Calculated properties

Q: What does r2SCAN+rVV10 give for Na$_2$Hg$_2$S$_3$ in I2$_1$3, #199?
A: The density is 4.23 g/cm³, the energy above competing phases is 154 meV/atom and the cohesive energy is 2.43 eV/atom.